Simulation summary

compound; symmetry; case; theory; result; experiment
LiNb₃O₈ (lithium niobium oxide); Cm; -; r2SCAN; "CV at 50 K 32 J/(mol K); CV at 100 K 95 J/(mol K); CV at 200 K 181 J/(mol K); CV at 298 K 226 J/(mol K); CV at 600 K 275 J/(mol K); CV at 1000 K 289 J/(mol K)"; -
Y-Au-Zn compound Y₂Au₆Zn; P3̄m1; -; r2SCAN; "convex hull distance ΔE_hull 67 meV per atom; E_coh 4.00 eV/atom; Fermi-level density of states 0.36 per eV per atom; Sommerfeld constant without mass enhancement 7.56 mJ/(mol K²); mass density 13.15 g/cm3; formation energy with SOC -0.644 eV/atom"; -
AgSn₃Se₄ (silver tin selenide); Cmmm; -; r²SCAN+rVV10; "convex hull distance ΔE_hull 37 meV per atom; E_coh 3.43 eV/atom; Fermi-level density of states 0.41 per eV per atom; Sommerfeld constant without mass enhancement 7.68 mJ/(mol K²); mass density 6.55 g/cm3; formation energy with SOC -0.372 eV/atom"; -
TaNi₃Se₄ (tantalum nickel selenide); P4̄3m; -; r2SCAN; "convex hull distance ΔE_hull 61 meV per atom; E_coh 4.50 eV/atom; Fermi-level density of states 0.32 per eV per atom; Sommerfeld constant without mass enhancement 6.00 mJ/(mol K²); mass density 6.65 g/cm3; formation energy with SOC -0.498 eV/atom"; -
UTe₂Br; C2/m; -; r²SCAN+rVV10; "convex hull distance ΔE_hull 145 meV per atom; E_coh 4.11 eV/atom; Fermi-level density of states 0.34 per eV per atom; Sommerfeld constant without mass enhancement 3.24 mJ/(mol K²); mass density 7.30 g/cm3; formation energy with SOC -1.003 eV/atom"; -
Hf2TiN3; I4/mmm; -; r²SCAN, harmonic; "ω_upper/ω_lower of the lowest phonon gap (r2SCAN, 1 if none) 1.6; zero-point energy EZP from r2SCAN phonons 63.2 meV per atom; DFT (r2SCAN) vibrational entropy at T = 298 K 122.4 J/(mol K)"; -
Hf₃Se₂ (hafnium selenide); I4/mmm; -; r²SCAN+D4, harmonic, at constant volume; isochoric heat capacity at 298 K from r2SCAN harmonic lattice dynamics 119.5 J/(mol K); -
Nb₂AlC MAX phase; -; -; PBEsol+DMFT; Sommerfeld constant 4.412 mJ/(mol K²); Sommerfeld coefficient = 6 mJ/(mol K²) (MAX phase, low-temperature heat capacity)
YNiHgGe₂ (yttrium nickel mercury germanide); I4̄m2; biaxially strained by +1.5% in the (001) plane; PBEsol+DMFT; Sommerfeld constant 3.655 mJ/(mol K²); -
Ta-Mn-Al compound Ta₅Mn₆Al; Immm; -; r2SCAN; "convex hull distance ΔE_hull 55 meV per atom; E_coh 5.35 eV/atom; Fermi-level density of states 0.60 per eV per atom; Sommerfeld constant without mass enhancement 16.9 mJ/(mol K²); mass density 12.59 g/cm3; formation energy with SOC -0.128 eV/atom"; -
Pd-Cu-Ga compound Pd₄Cu₃Ga₂; P3̄m1; -; r2SCAN; "convex hull distance ΔE_hull 25 meV per atom; E_coh 4.17 eV/atom; Fermi-level density of states 0.19 per eV per atom; Sommerfeld constant without mass enhancement 4.14 mJ/(mol K²); mass density 10.34 g/cm3"; -
Ti-Sn compound Ti₅Sn₂; C2/m; -; r2SCAN; "convex hull distance ΔE_hull 32 meV per atom; E_coh 4.61 eV/atom; Fermi-level density of states 0.73 per eV per atom; Sommerfeld constant without mass enhancement 12.04 mJ/(mol K²); mass density 6.20 g/cm3; formation energy with SOC -0.329 eV/atom"; -
Sr-Mg-Au compound Sr₃MgAu₃; C2/m; -; r2SCAN; "convex hull distance ΔE_hull 23 meV per atom; E_coh 3.20 eV/atom; Fermi-level density of states 0.47 per eV per atom; Sommerfeld constant without mass enhancement 7.84 mJ/(mol K²); mass density 7.31 g/cm3; formation energy with SOC -0.723 eV/atom"; -
Ni₆GeSb; P4/mmm; -; r2SCAN; "convex hull distance ΔE_hull 24 meV per atom; E_coh 4.45 eV/atom; Fermi-level density of states 0.45 per eV per atom; Sommerfeld constant without mass enhancement 8.56 mJ/(mol K²); mass density 9.62 g/cm3; formation energy with SOC -0.160 eV/atom"; -
Rb₂PdTe₂ (rubidium palladium telluride); Immm; -; r²SCAN+rVV10; "CV at 50 K 73.5 J/(mol K); CV at 100 K 105.0 J/(mol K); CV at 200 K 119.0 J/(mol K); CV at 298 K 122.0 J/(mol K); CV at 600 K 124.0 J/(mol K); CV at 1000 K 124.5 J/(mol K)"; -
La3Pd8Cu; R3m; -; r2SCAN; "convex hull distance ΔE_hull 81 meV per atom; E_coh 4.74 eV/atom; Fermi-level density of states 0.33 per eV per atom; Sommerfeld constant without mass enhancement 9.2 mJ/(mol K²); mass density 9.61 g/cm3"; -